Calculations on ilmenite-type CuVO3 in R-3 with r2SCAN yield a bulk modulus at 0 K of 156 GPa, a bulk modulus at room temperature of 148 GPa, a Cp at room temperature of 99.5 J/(mol K) and a heat capacity per unit mass at room temperature of 0.612 J/(g K).

Calculations on cubic AgCr₂Te₄ in Fd3̄m with r2SCAN+rVV10 yield a vibrational entropy at 50 K of 42.7 J/(mol K), a vibrational entropy at 100 K of 112.0 J/(mol K), a vibrational entropy at 200 K of 212.1 J/(mol K), a vibrational entropy at 298 K of 277.9 J/(mol K), a vibrational entropy at 600 K of 396.9 J/(mol K) and a vibrational entropy at 1000 K of 485.8 J/(mol K).

With r2SCAN, harmonic, at constant volume, we obtain for orthorhombic Ta₃W₂B₁₂ in Immm a harmonic vibrational heat capacity at 298 K calculated with r2SCAN of 264 J/(mol K).

Calculations on trigonal MgLaNi₂P₂ in P3̄m1 with PBEsol+DMFT yield a linear specific heat coefficient γ of 7.434 mJ/(mol K²).